Crystal; Symmetry; Functional; Remark; Result
wurtzite InSb; P63mc; PET-OMat-S+D3(BJ) (machine-learned potential); -; "volume of the unit cell 140.5 Å³; number of formula units Z 2"
Mg2AuGaSe4 (magnesium gold gallium selenide); I-42m; DFT (r2SCAN); -; "volume of the unit cell 404.4 Å³; number of formula units Z 2"
Gd-Pt-Pb compound GdPt2Pb; P63/mmc; DFT-PBE; -; volume of the unit cell (8 atoms) 175.3 Å³
Rb3YBr6 (rubidium yttrium bromide); R-3; DFT (LDA); -; "volume of the unit cell (hexagonal axes) 1088 Å³; number of atoms in the cell 30; volume per atom 36.26 Å³"
Mg-Pd-Cu compound MgPdCu; I4/mmm; DFT (r2SCAN); -; volume of the unit cell (Z = 4) 184.3 Å³
Mn-Pt-Ni compound MnPtNi2; P4/mmm; SevenNet-0 (machine-learned potential); -; volume of the unit cell (Z = 1) 50.02 Å³
Cd1 H1 Li1 O4 Si1; P21; r²SCAN+D4; -; "volume of the unit cell 177.4 Å³; number of atoms in the cell 16"
CuAu-type NiPt; -; EAM (force field); -; "volume of the unit cell 25.22 Å³; number of formula units Z 1; volume per atom 12.61 Å³"
C1 Mo2 Si2 Y2; C2/m; DFT (r2SCAN); -; volume of the unit cell (Z = 2) 246.0 Å³
2H-SnS2; P-3m1; MACE-MPA-0+D3(BJ) (machine-learned potential); -; volume of the unit cell (Z = 1) 66.60 Å³
Fe-Co-Zn compound FeCo2Zn; Fm-3m; PET-OMat-S (machine-learned potential); -; volume of the unit cell (16 atoms) 184.4 Å³
PbSi3C3Sn; P3m1; rev-vdW-DF2; -; "volume of the unit cell 122.0 Å³; number of formula units Z 1"
Ti-Ru-Ni-Al compound Ti3Ru4Ni2Al3; P3m1; DFT (r2SCAN); -; "volume of the unit cell 161.2 Å³; number of formula units Z 1; volume per atom 13.44 Å³"
ScZrSnN (scandium zirconium tin nitride); P-3m1; DFT (r2SCAN); -; "volume of the unit cell (8 atoms) 136.8 Å³; volume per atom 17.11 Å³"
LiGaH4 (lithium gallium hydride); Pmn21; DFT (r2SCAN); -; volume of the unit cell (12 atoms) 127.1 Å³
Rb2ScInBr6 (rubidium scandium indium bromide); R-3; r²SCAN+D3(BJ)-ATM+SOC; -; "volume of the unit cell (hexagonal axes, 30 atoms) 1073 Å³; volume per atom 35.77 Å³"
LaOsSbO6; P312; CHGNet 0.3.0 (machine-learned potential); -; "volume of the unit cell 128.1 Å³; number of atoms in the cell 9"
LiVH4 (lithium vanadium hydride); I41md; DFT-PBEsol; not the ground state; "volume of the unit cell 188.7 Å³; number of atoms in the cell 24"
Hf2NbC3 (hafnium niobium carbide); I4/mmm; DFT (r2SCAN); -; volume of the unit cell (12 atoms) 144.0 Å³
As1 Bi1 Cs2 Ga2 O1; Cm; r²SCAN+rVV10; -; volume of the unit cell (14 atoms) 403.5 Å³
Ba4P2O; Cmce; DFT (r2SCAN); -; volume of the unit cell (Z = 4) 893.4 Å³
BaCaInSbO6; P21; hybrid DFT (HSE06); -; volume of the unit cell (20 atoms) 268.6 Å³
Hg-Zn-Sn-Bi compound HgZnSn2Bi4; I-4; SevenNet-l3i5 (machine-learned potential); -; "volume of the unit cell 605.9 Å³; number of formula units Z 2"
Sr3Sc2N4 (strontium scandium nitride); Pnna; DFT (r2SCAN); -; "volume of the unit cell 657.4 Å³; number of atoms in the cell 36; volume per atom 18.26 Å³"
Al1 Ga3 Hg2 Se4 Te4; C2; DFT-PBEsol; -; "volume of the unit cell 798.6 Å³; number of formula units Z 2"
InScN2 (indium scandium nitride); P3m1; DFT (LDA); -; "volume of the unit cell (4 atoms) 56.97 Å³; volume per atom 14.24 Å³"
Al1 As2 Ga1 S1 Zn1; Imm2; hybrid DFT (HSE06); -; "volume of the unit cell 264.1 Å³; number of formula units Z 2"
Lu3Zr4Pd8; I4/mmm; DFT (r2SCAN); -; volume of the unit cell (Z = 2) 570.3 Å³
Cl2 F1 Lu1; C2/c; hybrid DFT (HSE06); -; volume of the unit cell (Z = 4) 317.2 Å³
Mn2Fe2OsF15 (manganese iron osmium fluoride); Cc; r²SCAN+U; -; "volume of the unit cell 1030 Å³; number of formula units Z 4; volume per atom 12.88 Å³"
BiSc2F9 (bismuth scandium fluoride); Cmmm; DFT-PBEsol; -; "volume of the unit cell 444.7 Å³; number of formula units Z 2"
Pd-Cd compound PdCd; Pm-3m; PET-OMAD-S (machine-learned potential); -; "volume of the unit cell 33.10 Å³; number of formula units Z 1"